Simulation summary

According to r²SCAN+rVV10, TlCsGeBr₂Cl₂ (I4mm, tetragonal) has an energy above the hull (EAH) of 42 meV per atom, a cohesive energy E_c of 3.11 eV per atom, a theoretical density of 4.62 g cm⁻³ and an E_form (SOC) of -1.259 eV per atom.
According to r²SCAN+rVV10, SnAs4S7 (P21/m) has an energy above the hull (EAH) of 77 meV per atom, a cohesive energy E_c of 3.28 eV per atom, a theoretical density of 3.96 g cm⁻³ and an E_form (SOC) of -0.177 eV per atom.
At the DFT-r2SCAN level, ZrO₆S (Pnma, orthorhombic) shows an energy above the hull (EAH) of 91 meV per atom, a cohesive energy E_c of 5.23 eV per atom and a theoretical density of 3.28 g cm⁻³.
At the r²SCAN+rVV10 level, ZrTeS4 (C2/m) shows an energy above the hull (EAH) of 104 meV per atom, a cohesive energy E_c of 4.32 eV per atom, a theoretical density of 4.03 g cm⁻³ and an E_form (SOC) of -0.848 eV per atom.
At the DFT-r2SCAN level, Nb₂SeSBr₂ (Imm2, orthorhombic) shows an energy above the hull (EAH) of 13 meV per atom, a cohesive energy E_c of 4.68 eV per atom and a theoretical density of 5.38 g cm⁻³.
At the r²SCAN+rVV10 level, nickel phosphorus triselenide (C2/m, monoclinic) shows an energy above the hull (EAH) of 0.0 meV per atom, a cohesive energy E_c of 3.59 eV per atom and a theoretical density of 5.05 g cm⁻³.
At the r²SCAN+rVV10 level, K2TlLaBr6 (R3) shows an energy above the hull (EAH) of 76 meV per atom, a cohesive energy E_c of 3.59 eV per atom, a theoretical density of 3.83 g cm⁻³ and an E_form (SOC) of -1.837 eV per atom.
At the r²SCAN+rVV10 level, carbonyl diazide (Pnma, orthorhombic) shows an energy above the hull (EAH) of 607 meV per atom, a cohesive energy E_c of 4.60 eV per atom and a theoretical density of 1.82 g cm⁻³.